Task: estimate the DFT (r2SCAN) result for strontium zirconium fluoride (Sr2ZrF8) in I-42m (remark: has imaginary modes).
Answer: most imaginary phonon frequency -42 cm⁻¹, maximum phonon frequency 596 cm⁻¹ and zone-center wavenumber ν_LO of the highest longitudinal mode 596 cm⁻¹

Q: What does r2SCAN+rVV10 with HSE06 band edges give for vanadium replacing Mg in silver magnesium gallium selenide (AgMgGaSe3) in Cm (at the allowed chemical potentials that minimize its formation energy)?
A: The formation energy (E_F = E_g/2) is 1.12 eV.